DFT results

1. C18F16 (space group P-1): r²SCAN+rVV10 energy above hull 340 meV/atom, cohesive energy 5.36 eV/atom, density 2.15 g/cm³
2. tarbuttite (zinc hydroxyphosphate): r²SCAN energy above hull 0.0 meV/atom, cohesive energy 4.46 eV/atom, density 4.15 g/cm³ [expt.: density = 4.14 g/cm³ (tarbuttite)]
3. Cs2CoNpO6 (space group I4/mmm): r²SCAN+U energy above hull 134 meV/atom, density 6.23 g/cm³, formation energy with spin-orbit coupling -2.160 eV/atom
4. RbFe2AuBr8 (space group P-1): r²SCAN+U+rVV10 energy above hull 89 meV/atom, density 4.51 g/cm³, formation energy with spin-orbit coupling -0.748 eV/atom
5. Cs3Na3CdCl8 (space group R-3m): r²SCAN+rVV10 energy above hull 69 meV/atom, cohesive energy 3.21 eV/atom, density 3.12 g/cm³
6. KHf2(PO4)3 (space group R-3c): r²SCAN energy above hull 0.0 meV/atom, cohesive energy 6.21 eV/atom, density 4.30 g/cm³, formation energy with spin-orbit coupling -2.999 eV/atom [expt.: density = 4.39 g/cm³ (single crystal, X-ray density, X-ray diffraction)]
7. Pb3O2I2 (space group Pnma): r²SCAN+rVV10 energy above hull 0.0 meV/atom, cohesive energy 3.66 eV/atom, density 7.57 g/cm³, formation energy with spin-orbit coupling -0.990 eV/atom
8. TlNpCl5 (space group C2/c): r²SCAN+U energy above hull 31 meV/atom, density 4.26 g/cm³
9. lanthanum oxyiodide (space group P4/nmm): r²SCAN+rVV10 energy above hull 0.0 meV/atom, cohesive energy 5.95 eV/atom, density 5.94 g/cm³, formation energy with spin-orbit coupling -3.095 eV/atom
10. Cr2PaNpO8 (space group C2): r²SCAN+U energy above hull 80 meV/atom, density 8.28 g/cm³
11. Ba2CaWO6 (space group Fm-3m): r²SCAN energy above hull 0.0 meV/atom, cohesive energy 6.19 eV/atom, density 6.65 g/cm³, formation energy with spin-orbit coupling -3.066 eV/atom
12. rhodium(III) sulfate (space group R-3): r²SCAN energy above hull 0.0 meV/atom, cohesive energy 4.36 eV/atom, density 3.88 g/cm³ [expt.: density = 3.94 g/cm³]
13. Ag2NiTeO6 (space group P-1): r²SCAN+U energy above hull 105 meV/atom, density 6.92 g/cm³, formation energy with spin-orbit coupling -0.713 eV/atom
14. AcFe2Cl8 (space group P-1): r²SCAN+U+rVV10 energy above hull 81 meV/atom, density 3.49 g/cm³, formation energy with spin-orbit coupling -1.678 eV/atom
15. BaNpO3 (space group Pnma): r²SCAN+U energy above hull 0.0 meV/atom, density 8.20 g/cm³
16. Ca4PbS5 (space group C2/m): r²SCAN energy above hull 14 meV/atom, cohesive energy 4.68 eV/atom, density 3.67 g/cm³, formation energy with spin-orbit coupling -2.061 eV/atom